Co₃SiAl₂ in P4/mmm, No. 123 was studied in PET-OMat-S (machine-learned potential), where its wavenumber of the lowest-lying optical phonon at the Brillouin zone centre (negative if imaginary) equals 139.8 cm^-1.

Within r2SCAN+D3, amorphous As25Si15Se37.8Te22.2 (remark: a learned potential made the glass) is found to have a formation energy per atom of -0.103 eV/atom.

Na₄NpO₅ in I4/m, No. 87 was studied in DFT (r2SCAN), where its stiffness matrix element C11 equals 73.2 GPa, its stiffness matrix element C12 equals 31.0 GPa, its stiffness matrix element C13 equals 40.9 GPa, its stiffness matrix element C33 equals 183 GPa, its stiffness matrix element C44 equals 46.1 GPa and its stiffness matrix element C66 equals 49.9 GPa.

Within r2SCAN with HSE06 band edges, F on S's site in La3CuSiS7 in P63 (site 6c at 0.12 0.59 0.28, in the growth that favours it most) is found to have an energy of defect formation with the Fermi level at the gap centre of 0.76 eV.

La₂ZnCoO₆ in R-3, No. 148 was studied in r2SCAN+U, where its electron effective mass for density of states calculations equals 2.9 m_e, its effective density of states in the conduction band at room temperature equals 1.2e+20 cm^-3, its spacing of the two lowest conduction bands in the spin channel of the CBM equals 0.28 eV, its effective mass of holes equals 1.6 m_e, its valence-band density-of-states effective mass equals 7.5 m_e and its effective density of states at the valence band edge at room temperature equals 5.2e+20 cm^-3.

Within hybrid DFT (HSE06), Ba₂SrNP in P4/mmm, No. 123 is found to have a cell volume per atom of 29 Å³ per atom.

In₂SbSe₂ in P-3m1, No. 164 was studied in r2SCAN+rVV10, where its bulk modulus B equals 26 GPa.

Si₂H₂S₃ in P-42₁c, No. 114 was studied in r2SCAN+rVV10, where its electron occupation of the 3p subshell per silicon atom equals 2.3, its electron occupation of the 1s subshell per hydrogen atom equals 1.0, its occupied H 1s band center relative to the valence band maximum equals -3.85 eV, its electron occupation of the 3p subshell per sulfur atom equals 4.6 and its occupied S 3p band center relative to the valence band maximum equals -2.16 eV.

Within HSE06+BSE, YSc₃O₆ in R-3, No. 148 is found to have a lowest direct exciton binding energy of 0.708 eV, an optical gap (lowest bright exciton) of 5.233 eV, an E_onset (α = 10 μm⁻¹) of 5.113 eV, a reflectance at 589 nm of 12.52 % and a refractive index at 589 nm of 2.095.

Within DFT (r2SCAN), Y₂Pt₆Ge in P-3m1, No. 164 (remark: metallic, and in good metals electrons carry most of the heat) is found to have a Pugh ratio (K/G) of 3.84, a longitudinal wave speed c_L of 4.04 km s⁻¹, a v_t of 1.78 km s⁻¹, an average sound speed v_avg of 2.01 km s⁻¹, a θ_D of 228 K and a theoretical minimum κ_L of 0.62 W/mK.

Within r2SCAN+U, Ca₂MgNpO₆ in P2₁/c, No. 14 is found to have a ⟨V_Bader⟩(Ca) of 11.8 Å^3, a ⟨V_Bader⟩(Mg) of 4.7 Å^3, a ⟨V_Bader⟩(Np) of 13.6 Å^3 and a ⟨V_Bader⟩(O) of 14.1 Å^3.

Mn₃Cr₂Si₃O₁₂ garnet (for T = 600 K) was studied in r2SCAN+U, where its heat-carrier mean free path (median) equals 9.9 nm, its median phonon group velocity (heat-carrying modes) equals 3.7 km s⁻¹ and its median lifetime of heat-carrying phonons equals 2.4 ps.